Simulation summary

compound & symmetry & method & result \\
\hline
Ta$_2$PdS$_4$Se$_2$ & C2/m & rev-vdW-DF2 & unit-cell volume (Z = 2) 363.5 Å³ \\
CdTi & P4/nmm & rev-vdW-DF2 & unit-cell volume 74.56 Å³; number of formula units Z 2 \\
TlGaAlI3 & P21/m & r2SCAN+rVV10 & unit-cell volume 409.7 Å³; number of atoms in the cell 12 \\
SnCO$_4$ & C2/m & MACE-MPA-0 (machine-learned potential) & unit-cell volume 338.5 Å³; number of formula units Z 4 \\
Co$_2$MgO$_4$ & Fd$\bar{3}$m & r2SCAN+U & unit-cell volume (56 atoms) 529.2 Å³ \\
Al$_2$PdCd & Fm$\bar{3}$m & PBEsol & unit-cell volume (Z = 4) 257.5 Å³ \\
TiFeAs & P-62m & r²SCAN & unit-cell volume 119.9 Å³; number of atoms in the cell 9 \\
Ta$_2$LuLaO$_8$ & P2 & PBE & unit-cell volume (Z = 1) 158.8 Å³ \\
In$_2$Al$_2$AsSb$_3$ & C2 & MACE-MPA-0 (machine-learned potential) & unit-cell volume (16 atoms) 496.1 Å³ \\
Cu$_2$OsZr$_2$Li & P$\bar{3}$m1 & r²SCAN & unit-cell volume 96.30 Å³; number of atoms in the cell 6 \\
Sn5C4Ge & R3m & r²SCAN & unit-cell volume (hexagonal axes) 545.7 Å³; number of formula units Z 3 \\
SnCu$_2$S$_3$ & Cc & LDA & unit-cell volume (24 atoms) 454.4 Å³ \\
Sr2Au2AsP & Amm2 & PET-OMat-S (machine-learned potential) & unit-cell volume 314.1 Å³; number of formula units Z 2; volume per atom 26.17 Å³ \\
CaBaN$_4$ & C2 & WC & unit-cell volume 181.4 Å³; number of formula units Z 2 \\
Ca5Cu2Au & I4/mcm & r²SCAN & unit-cell volume (Z = 4) 859.2 Å³ \\
MoK$_2$Br$_6$ & P4/mnc & r2SCAN+U+rVV10 & unit-cell volume (Z = 2) 548.3 Å³; volume per atom 30.46 Å³ \\
SnN$_2$O$_6$ & P2$_1$ & r2SCAN+rVV10 & unit-cell volume 923.0 Å³; number of formula units Z 8; volume per atom 12.82 Å³ \\
NaMnGeO4 & Pnma & r2SCAN+U+rVV10 & unit-cell volume (28 atoms) 313.0 Å³; volume per atom 11.18 Å³ \\
AlNiF$_7$ & P2$_1$/c & r²SCAN & unit-cell volume (Z = 4) 394.6 Å³ \\
GeVAsO6 & P312 & HSE06 & unit-cell volume 101.4 Å³; number of formula units Z 1 \\
Sn$_2$ZrCu$_2$Ca & R3m & SevenNet-l3i5 (machine-learned potential) & unit-cell volume (hexagonal axes, Z = 3) 389.3 Å³ \\
Cs2AgAt5 & Fmmm & r2SCAN+rVV10 & unit-cell volume 1564 Å³; number of atoms in the cell 32 \\
BiBaK & F$\bar{4}$3m & LDA & unit-cell volume 543.3 Å³; number of atoms in the cell 12 \\
xenotime-type ScPO$_4$ & - & LDA & unit-cell volume (Z = 4) 243.2 Å³; volume per atom 10.13 Å³ \\
ZnIrHfMg & F$\bar{4}$3m & SevenNet-0 (machine-learned potential) & unit-cell volume (Z = 4) 272.6 Å³ \\
B3 MgS & - & rVV10 & unit-cell volume 183.9 Å³; number of atoms in the cell 8 \\
Mn$_5$Li$_4$O$_9$ & C2/m & r2SCAN+U & unit-cell volume 331.9 Å³; number of formula units Z 2 \\
Si9C7 & P3m1 & rev-vdW-DF2 & unit-cell volume 186.3 Å³; number of formula units Z 1 \\
BiAgSr & I4$_1$md & PBEsol & unit-cell volume (Z = 4) 365.0 Å³; volume per atom 30.41 Å³ \\
monoclinic SrC$_2$ & - & r²SCAN & unit-cell volume 231.1 Å³; number of atoms in the cell 12; volume per atom 19.26 Å³ \\
In$_3$As$_2$Sb & P1 & LDA & unit-cell volume 355.1 Å³; number of formula units Z 2 \\
FrK2AgAu2Bi2 & C2/m & HSE06 & unit-cell volume (16 atoms) 559.3 Å³ \\